According to r2SCAN, V<sub>3</sub>Ru<sub>4</sub>Ga (Pmmm) has a mean Bader basin volume V<sub>Bader</sub> of V of 9.2 Å3, a mean Bader basin volume V<sub>Bader</sub> of Ru of 17.1 Å3 and a mean Bader basin volume V<sub>Bader</sub> of Ga of 11.2 Å3. According to r2SCAN+rVV10, Tl2SbBr5 (C2) has a mean Bader basin volume V<sub>Bader</sub> of Tl of 34.1 Å3, a mean Bader basin volume V<sub>Bader</sub> of Sb of 21.3 Å3 and a mean Bader basin volume V<sub>Bader</sub> of Br of 38.1 Å3. According to r2SCAN+U, Na<sub>4</sub>CoO<sub>3</sub> (Cc) has a mean Bader basin volume V<sub>Bader</sub> of Na of 9.3 Å3, a mean Bader basin volume V<sub>Bader</sub> of Co of 18.2 Å3 and a mean Bader basin volume V<sub>Bader</sub> of O of 20.2 Å3. According to r2SCAN, VCo2Pt2 (Cmcm) has a mean Bader basin volume V<sub>Bader</sub> of V of 9.1 Å3, a mean Bader basin volume V<sub>Bader</sub> of Co of 10.9 Å3 and a mean Bader basin volume V<sub>Bader</sub> of Pt of 17.5 Å3. According to r2SCAN+U, Li<sub>2</sub>MnFe(BO<sub>3</sub>)<sub>2</sub> (Cc) has a mean Bader basin volume V<sub>Bader</sub> of Li of 3.0 Å3, a mean Bader basin volume V<sub>Bader</sub> of Mn of 10.8 Å3, a mean Bader basin volume V<sub>Bader</sub> of Fe of 10.7 Å3, a mean Bader basin volume V<sub>Bader</sub> of B of 1.5 Å3 and a mean Bader basin volume V<sub>Bader</sub> of O of 14.7 Å3. According to r2SCAN, MgRuTeO6 (P42nm) has a mean Bader basin volume V<sub>Bader</sub> of Mg of 4.4 Å3, a mean Bader basin volume V<sub>Bader</sub> of Ru of 10.7 Å3, a mean Bader basin volume V<sub>Bader</sub> of Te of 8.9 Å3 and a mean Bader basin volume V<sub>Bader</sub> of O of 12.2 Å3. According to r2SCAN, WMo6 (I4/mmm) has a mean Bader basin volume V<sub>Bader</sub> of W of 16.6 Å3 and a mean Bader basin volume V<sub>Bader</sub> of Mo of 15.5 Å3. At the r2SCAN+rVV10 level, ordered Cd<sub>0.5</sub>Zn<sub>0.5</sub>Te (P-4m2) shows a mean Bader basin volume V<sub>Bader</sub> of Cd of 24.1 Å3, a mean Bader basin volume V<sub>Bader</sub> of Zn of 17.2 Å3 and a mean Bader basin volume V<sub>Bader</sub> of Te of 41.8 Å3. According to r2SCAN, Sr2Rh (Pnma) has a mean Bader basin volume V<sub>Bader</sub> of Sr of 22.6 Å3 and a mean Bader basin volume V<sub>Bader</sub> of Rh of 45.0 Å3. According to r2SCAN, Ti<sub>2</sub>AsN (R3m) has a mean Bader basin volume V<sub>Bader</sub> of Ti of 9.3 Å3, a mean Bader basin volume V<sub>Bader</sub> of As of 20.6 Å3 and a mean Bader basin volume V<sub>Bader</sub> of N of 12.1 Å3. According to r2SCAN, La4AuGaN (Cmcm) has a mean Bader basin volume V<sub>Bader</sub> of La of 25.2 Å3, a mean Bader basin volume V<sub>Bader</sub> of Au of 40.3 Å3, a mean Bader basin volume V<sub>Bader</sub> of Ga of 38.8 Å3 and a mean Bader basin volume V<sub>Bader</sub> of N of 15.1 Å3. At the r2SCAN level, Sc<sub>2</sub>AgGa<sub>9</sub> (P4/mmm) shows a mean Bader basin volume V<sub>Bader</sub> of Sc of 11.4 Å3, a mean Bader basin volume V<sub>Bader</sub> of Ag of 17.9 Å3 and a mean Bader basin volume V<sub>Bader</sub> of Ga of 18.3 Å3. According to r2SCAN+U, MgNi<sub>2</sub>F<sub>6</sub> (P-31m) has a mean Bader basin volume V<sub>Bader</sub> of Mg of 4.6 Å3, a mean Bader basin volume V<sub>Bader</sub> of Ni of 8.6 Å3 and a mean Bader basin volume V<sub>Bader</sub> of F of 12.6 Å3. At the r2SCAN+U level, orthorhombic gadolinium orthoferrite shows a mean Bader basin volume V<sub>Bader</sub> of Gd of 13.9 Å3, a mean Bader basin volume V<sub>Bader</sub> of Fe of 7.3 Å3 and a mean Bader basin volume V<sub>Bader</sub> of O of 12.1 Å3. According to r2SCAN, Li4BeN2 (R-3m) has a mean Bader basin volume V<sub>Bader</sub> of Li of 3.2 Å3, a mean Bader basin volume V<sub>Bader</sub> of Be of 2.5 Å3 and a mean Bader basin volume V<sub>Bader</sub> of N of 24.8 Å3. At the r2SCAN+rVV10 level, Ba<sub>6</sub>PdS<sub>5</sub> (C2/m) shows a mean Bader basin volume V<sub>Bader</sub> of Ba of 27.9 Å3, a mean Bader basin volume V<sub>Bader</sub> of Pd of 39.6 Å3 and a mean Bader basin volume V<sub>Bader</sub> of S of 37.3 Å3. According to r2SCAN+rVV10, Rb3CeSm3S8 (R-3m) has a mean Bader basin volume V<sub>Bader</sub> of Rb of 28.3 Å3, a mean Bader basin volume V<sub>Bader</sub> of Ce of 18.4 Å3, a mean Bader basin volume V<sub>Bader</sub> of Sm of 18.0 Å3 and a mean Bader basin volume V<sub>Bader</sub> of S of 34.3 Å3. At the r2SCAN level, CaZnSi<sub>2</sub>O<sub>6</sub> (C2/c) shows a mean Bader basin volume V<sub>Bader</sub> of Ca of 11.5 Å3, a mean Bader basin volume V<sub>Bader</sub> of Zn of 11.3 Å3, a mean Bader basin volume V<sub>Bader</sub> of Si of 2.8 Å3 and a mean Bader basin volume V<sub>Bader</sub> of O of 16.0 Å3. At the r2SCAN+rVV10 level, Ba<sub>2</sub>Ga<sub>3</sub>Bi<sub>2</sub> (C2/m) shows a mean Bader basin volume V<sub>Bader</sub> of Ba of 29.2 Å3, a mean Bader basin volume V<sub>Bader</sub> of Ga of 24.7 Å3 and a mean Bader basin volume V<sub>Bader</sub> of Bi of 42.5 Å3. At the r2SCAN level, TiNbCo (Cmcm) shows a mean Bader basin volume V<sub>Bader</sub> of Ti of 11.0 Å3, a mean Bader basin volume V<sub>Bader</sub> of Nb of 18.3 Å3 and a mean Bader basin volume V<sub>Bader</sub> of Co of 16.4 Å3. According to r2SCAN, Sc<sub>2</sub>TiP<sub>3</sub> (C2/m) has a mean Bader basin volume V<sub>Bader</sub> of Sc of 10.3 Å3, a mean Bader basin volume V<sub>Bader</sub> of Ti of 9.9 Å3 and a mean Bader basin volume V<sub>Bader</sub> of P of 24.8 Å3. According to r2SCAN, Th<sub>2</sub>N<sub>2</sub>S (P-3m1) has a mean Bader basin volume V<sub>Bader</sub> of Th of 19.7 Å3, a mean Bader basin volume V<sub>Bader</sub> of N of 15.4 Å3 and a mean Bader basin volume V<sub>Bader</sub> of S of 27.1 Å3. At the r2SCAN level, Ba<sub>3</sub>NiSn<sub>4</sub> (Pmmn) shows a mean Bader basin volume V<sub>Bader</sub> of Ba of 30.9 Å3, a mean Bader basin volume V<sub>Bader</sub> of Ni of 19.8 Å3 and a mean Bader basin volume V<sub>Bader</sub> of Sn of 37.9 Å3. According to r2SCAN, tetragonal Cu2TmSi2 (I4/mmm) has a mean Bader basin volume V<sub>Bader</sub> of Tm of 14.9 Å3, a mean Bader basin volume V<sub>Bader</sub> of Cu of 13.7 Å3 and a mean Bader basin volume V<sub>Bader</sub> of Si of 16.9 Å3.